cassiterite (SnO$_2$) by r2SCAN0 => unit cell volume 70.68 Å³, number of atoms in the cell 6
HfZrSeTe3 in Cm by r2SCAN+D3(BJ) => unit cell volume (12 atoms) 356.2 Å³
Pt$_4$Au$_2$InGa in P4/mmm by BEEF-vdW => unit cell volume 271.8 Å³, number of atoms in the cell 16
ZnAl2GeN4 in Pm by LDA => unit cell volume 84.85 Å³, number of atoms in the cell 8
KHf$_3$N$_4$ in R3m by r²SCAN => unit cell volume (hexagonal axes, 24 atoms) 321.1 Å³
KBaSr2Bi4O12 in P1 by r²SCAN => unit cell volume (Z = 1) 311.8 Å³
FePO4 in Cmcm by PET-OMat-S (machine-learned potential) => unit cell volume (Z = 4) 269.3 Å³
Sc2Hf3 in Cmcm by GGA-PBEsol => unit cell volume (20 atoms) 444.4 Å³
Ge2H12B2N2 in P21/c by rVV10 => unit cell volume 345.7 Å³, number of atoms in the cell 36
La$_2$Au$_2$Cu in C2/m by GGA-PBEsol => unit cell volume (20 atoms) 468.0 Å³, volume per atom 23.40 Å³
Ba$_3$V$_2$O$_8$ in R$\bar{3}$m by HSE => unit cell volume (hexagonal axes) 620.7 Å³, number of atoms in the cell 39
BaPbV$_2$O$_6$ in P$\bar{6}$m2 by PET-OMat-S (machine-learned potential) => unit cell volume (Z = 1) 140.0 Å³, volume per atom 14.00 Å³
C$_{18}$H$_{10}$Cl$_2$P$_2$O$_4$ in P2$_1$/c by rVV10 => unit cell volume (72 atoms) 798.3 Å³
SiAs$_2$S$_5$ in P$\bar{4}$2$_1$m by r2SCAN+D4 => unit cell volume 436.3 Å³, number of formula units Z 2
Na$_3$TlF$_6$ in P2$_1$/c by r2SCAN+rVV10 => unit cell volume (Z = 2) 271.0 Å³
TiMoCN in R-3m by r²SCAN => unit cell volume (hexagonal axes, 24 atoms) 239.8 Å³